Calculated properties

According to HSE06+D3, NH4Hg2I3 (space group P-42m) has a unit cell volume of 250.8 Å³ and a number of atoms in the cell of 10. According to DFT (PBEsol), YLuAgO2 (space group I4mm) has a unit cell volume (Z = 2) of 171.0 Å³. At the TPSS level, KIn2Ga (space group F-43m) shows a cell volume V (16 atoms) of 426.1 Å³. At the DFT (PBE) level, SrLa3Co4P4 (space group P4mm) shows a cell volume (Z = 1) of 256.1 Å³. According to r2SCAN+rVV10, BaIn4Te (space group Cmcm) has a cell volume V (72 atoms) of 2268 Å³. At the DFT (PBEsol) level, AuCdPb8 (space group C222) shows a unit cell volume of 578.3 Å³ and a number of formula units Z of 2. At the DFT (PBEsol) level, BaAuPb6 (space group P4/mmm) shows a unit cell volume (Z = 1) of 259.9 Å³. According to r2SCAN meta-GGA, In3CrO6 (space group Ia-3) has a volume of the unit cell of 981.6 Å³, a number of atoms in the cell of 80 and a volume per atom of 12.27 Å³. At the r2SCAN meta-GGA level, Th4Sb3 (space group I-43d) shows a unit cell volume (28 atoms) of 866.0 Å³. At the DFT (PBEsol) level, GaAlB2Sb4 (space group Amm2) shows a cell volume of 367.9 Å³ and a number of formula units Z of 2. According to DFT (PBE), Ba2PdCd (space group Amm2) has a conventional cell volume of 292.7 Å³ and a number of formula units Z of 2. According to DFT (PBEsol), CoPd4NiSn2 (space group Amm2) has a conventional cell volume of 235.5 Å³ and a number of formula units Z of 2. According to r2SCAN+rVV10, MgBe2Se3 (space group Cmc21) has a unit cell volume (24 atoms) of 472.6 Å³ and a volume per atom of 19.69 Å³. According to r2SCAN+rVV10, NaBa8Sb7O24 (space group I-4m2) has a volume of the unit cell of 1172 Å³ and a number of atoms in the cell of 80. According to DFT-LDA, CsCl-type RhIn (space group Pm-3m) has a cell volume of 31.48 Å³ and a number of atoms in the cell of 2. According to DFT (PBEsol), In2AlBP4 (space group Cm) has a volume of the unit cell of 324.6 Å³ and a number of formula units Z of 2. At the DFT-LDA level, cubic sodium monosulfide shows a volume of the conventional unit cell (Z = 4) of 261.3 Å³. According to r2SCAN+rVV10, CuInXeBr4 (space group C2/c) has a conventional cell volume of 919.5 Å³ and a number of atoms in the cell of 28. At the DFT (PBE) level, Ba3Ca (space group Fm-3m) shows a conventional cell volume of 916.8 Å³ and a number of atoms in the cell of 16. At the r2SCAN+rVV10 level, zinc blende cadmium(II) telluride shows a cell volume (Z = 4) of 276.8 Å³. At the r2SCAN+rVV10 level, SmBi2O4Br (space group P4/mmm) shows a unit-cell volume (8 atoms) of 140.7 Å³. At the PET-OMat-S (machine-learned potential) level, Mn8Fe3NiAs4 (space group P-43m) shows a unit cell volume (16 atoms) of 190.1 Å³. According to r2SCAN meta-GGA, CdZn2Sb3 (space group Pnnm) has a conventional cell volume (Z = 4) of 657.6 Å³. At the PBEsol+D3 level, InAlN2 (space group Pmn21) shows a unit-cell volume (8 atoms) of 100.8 Å³.